Simulation summary

At the DFT-r2SCAN level, K<sub>3</sub>Y(BO<sub>3</sub>)<sub>2</sub> (P-3m1, no. 164) shows a volume of the unit cell of 179.6 Å³, a number of formula units Z of 1 and a volume per atom of 14.97 Å³. At the DFT-PBE level, LiAgSnAs<sub>2</sub> (P-4m2, no. 115) shows a volume of the unit cell of 118.7 Å³, a number of atoms in the cell of 5 and a volume per atom of 23.73 Å³. At the DFT-PBEsol level, Cs<sub>2</sub>AuSbCl<sub>6</sub> (P4/mmm, no. 123) shows a volume of the unit cell (10 atoms) of 302.3 Å³. According to HSEsol, Ba<sub>2</sub>HgWO<sub>6</sub> (I4/m, no. 87) has a volume of the unit cell (20 atoms) of 290.8 Å³. According to DFT-r2SCAN, CoNiGeSi (Pmn2<sub>1</sub>, no. 31) has a volume of the unit cell (8 atoms) of 98.88 Å³ and a volume per atom of 12.36 Å³. At the DFT-r2SCAN level, Sc<sub>3</sub>Au<sub>2</sub>Cu (P4/mmm, no. 123) shows a volume of the unit cell (Z = 1) of 111.5 Å³. At the DFT-PBEsol level, Mg12Zn2In3Ga (P-6) shows a volume of the unit cell of 374.3 Å³ and a number of atoms in the cell of 18. According to EAM (force field), TiW (Pm-3m, no. 221) has a volume of the unit cell of 33.14 Å³ and a number of atoms in the cell of 2.